Simulation summary

| Formula | Symmetry | Case | Functional | Perpendicular strain ε_⊥ along the (0001) normal [%] |
|---|---|---|---|---|
| rhombohedral LaAlO3 | R-3c | -3% biaxial strain in the (0001) plane | r2SCAN | 1.415 |
| AgCO3 | R-3c | under biaxial strain of +1% in the (0001) plane | r2SCAN | -1.579 |
| ZrHfNbN3 | P3m1 | under biaxial strain of -1.5% in the (0001) plane | r2SCAN | 1.383 |
| CaAl2C2 | P-3m1 | under biaxial strain of -2.4% in the (0001) plane | r2SCAN | 0.896 |